Simulation summary

| Formula | Symmetry | Theory | Remark | Volume [Å³/atom] |
|---|---|---|---|---|
| C7H6ClNO | P21/c | r²SCAN+rVV10 | - | 10.2 |
| VS2 (vanadium(IV) sulfide) | Fmm2 | DFT (LDA) | doubtful | 15.7 |